Q: What does PBEsol give for Hf2Zn (I4/mmm, no. 139)?
A: The unit cell volume (Z = 2) is 114.3 Å³.

Q: What does PBEsol give for Ag2CuNiIn8 (P422, no. 89)?
A: The unit cell volume is 241.5 Å³ and the number of atoms in the cell is 12.

Q: What does rigid-ion Morse (force field) give for SrAl2O4 (Pnma)?
A: The unit cell volume (Z = 4) is 287.1 Å³.

Q: What does r²SCANh give for ZB GaAs?
A: The unit cell volume (8 atoms) is 180.8 Å³.

Q: What does MACE-MPA-0 (machine-learned potential) give for Ga4AlP4As (I-4m2, no. 119)?
A: The unit cell volume is 427.4 Å³ and the number of atoms in the cell is 20.

Q: What does r2SCAN give for DyNi4Au (F-43m, no. 216)?
A: The unit cell volume is 329.8 Å³, the number of formula units Z is 4 and the volume per atom is 13.74 Å³.

Q: What does r2SCAN give for NaPBr6 (R3, no. 146)?
A: The unit cell volume (hexagonal axes) is 725.3 Å³ and the number of atoms in the cell is 24.

Task: estimate the PBEsol result for L12 CuAu3.
Answer: unit cell volume (4 atoms) 63.79 Å³ and volume per atom 15.95 Å³

Q: What does Stillinger-Weber (force field) give for CdHgSTe (R3m, no. 160)?
A: The unit cell volume (hexagonal axes) is 349.4 Å³, the number of formula units Z is 3 and the volume per atom is 29.12 Å³.

Task: estimate the r2SCAN result for Mo2WIn3O12 (C2/m, no. 12).
Answer: unit cell volume (36 atoms) 436.1 Å³ and volume per atom 12.11 Å³

Q: What does PET-OMat-S (machine-learned potential) give for KLi2BN2 (I4/mmm, no. 139)?
A: The unit cell volume is 143.6 Å³ and the number of formula units Z is 2.

Task: estimate the LDA result for zincblende SnGe.
Answer: unit cell volume 218.0 Å³ and number of atoms in the cell 8

Q: What does HISS give for In3Al3P5Bi (Cm, no. 8)?
A: The unit cell volume (Z = 2) is 582.9 Å³.

Task: estimate the r²SCAN+rVV10 result for Sr5Cd12SnAs12 (P-31m, no. 162).
Answer: unit cell volume 756.9 Å³ and number of formula units Z 1

Q: What does PET-OMat-S (machine-learned potential) give for TaV3Co4Si4 (Pm, no. 6)?
A: The unit cell volume (12 atoms) is 148.8 Å³ and the volume per atom is 12.40 Å³.

Q: What does optB88-vdW+U give for MgZn4S3Se2 (R3m, no. 160)?
A: The unit cell volume (hexagonal axes, 30 atoms) is 647.2 Å³.

Task: estimate the HSE06 result for monazite-type LaAsO4 (P21/c).
Answer: unit cell volume 333.8 Å³ and number of formula units Z 4

Q: What does PET-OMat-S+D3(BJ) (machine-learned potential) give for Al3NO3 (R-3m, no. 166)?
A: The unit cell volume (hexagonal axes, Z = 6) is 384.8 Å³.

Q: What does r2SCAN give for MnScN2 (P21/c)?
A: The unit cell volume is 166.7 Å³, the number of formula units Z is 4 and the volume per atom is 10.42 Å³.

Task: estimate the PET-OMat-S+D3(BJ) (machine-learned potential) result for LiTaSe2 (P-6m2, no. 187).
Answer: unit cell volume (Z = 1) 71.41 Å³

Q: What does r²SCAN+rVV10 give for Ba3GeO (Pnma, no. 62)?
A: The unit cell volume (20 atoms) is 609.6 Å³.

Q: What does r2SCAN give for SnSiO4 (P2_1, no. 4)?
A: The unit cell volume is 214.2 Å³ and the number of atoms in the cell is 12.

Q: What does PBEsol give for RbKSb2O6 (P4/mmm, no. 123)?
A: The unit cell volume (10 atoms) is 129.2 Å³ and the volume per atom is 12.92 Å³.

Q: What does r2SCAN give for HfZrN (Cmmm, no. 65)?
A: The unit cell volume (12 atoms) is 189.0 Å³.